InAl2F7 in #26 / DFT-r2SCAN / conventional cell volume (Z = 2) 259.8 Å³
ZrAtBr3 in #9 / r2SCAN+rVV10 / conventional cell volume (Z = 4) 717.2 Å³ / volume per atom 35.86 Å³